Computed values

compound; symmetry; method; result
K3Sr2OsO6; C2/m; r²SCAN; "average QTAIM atomic volume of K 19.0 Å³; average QTAIM atomic volume of Sr 16.8 Å³; average QTAIM atomic volume of Os 11.6 Å³; average QTAIM atomic volume of O 15.2 Å³"
C10H16BrCuN4Se2; C2/c; r2SCAN+rVV10; "average QTAIM atomic volume of N 10.9 Å³; average QTAIM atomic volume of H 6.2 Å³; average QTAIM atomic volume of Cu 19.2 Å³; average QTAIM atomic volume of C 9.6 Å³; average QTAIM atomic volume of Se 33.8 Å³; average QTAIM atomic volume of Br 39.2 Å³"
Sb5O7I; P21/c; r2SCAN+rVV10; "average QTAIM atomic volume of Sb 20.4 Å³; average QTAIM atomic volume of O 14.3 Å³; average QTAIM atomic volume of I 44.6 Å³"
Zn2NF; Pna21; r²SCAN; "average QTAIM atomic volume of Zn 14.9 Å³; average QTAIM atomic volume of N 15.8 Å³; average QTAIM atomic volume of F 17.6 Å³"